Simulation summary

ZrSiC2 [R3m]; PBEsol; cell volume V (hexagonal axes, Z = 3): 157.9 Å³
Hg4Zn2Se3Te3 [Pm]; Stillinger-Weber (force field); unit-cell volume (12 atoms): 346.5 Å³
HfNbTi2O8 [Pmmm]; PBEsol; unit cell volume (Z = 1): 135.0 Å³; volume per atom: 11.25 Å³
Mg4Te2I3Br [Cm]; r²SCAN+D3(BJ); conventional cell volume (20 atoms): 601.9 Å³
Mg2Ag3Zn3 [Pmmm]; r2SCAN; unit-cell volume: 131.1 Å³; number of atoms in the cell: 8; volume per atom: 16.39 Å³
Y2ZnSe4 spinel; r²SCAN+rVV10; volume of the conventional unit cell (56 atoms): 1490 Å³; volume per atom: 26.60 Å³
La4FeIr5 [C2/m]; r2SCAN; cell volume V: 435.0 Å³; number of formula units Z: 2; volume per atom: 21.75 Å³
anatase TiO2 [I41/amd]; HSE06; unit-cell volume: 135.9 Å³; number of formula units Z: 4